Simulation summary

tetragonal Ir1 Mn2 Ni1 (space group I-4m2) by r2SCAN meta-GGA => intensity reflection coefficient at 450 nm 59 %, intensity reflection coefficient at 550 nm 60 %, intensity reflection coefficient at 633 nm 64 %, intensity reflection coefficient at 650 nm 64 %
rhombohedral La2 Pt1 Te1 (space group R-3m) by r2SCAN+rVV10 => intensity reflection coefficient at 450 nm 34 %, intensity reflection coefficient at 550 nm 24 %, intensity reflection coefficient at 633 nm 20 %, intensity reflection coefficient at 650 nm 21 %